DFT results

hcp yttrium by AM05 -> conventional cell volume (2 atoms) 63.25 Å³
K2Sn2O5 [C2/m] by TPSS -> conventional cell volume 334.1 Å³, number of formula units Z 2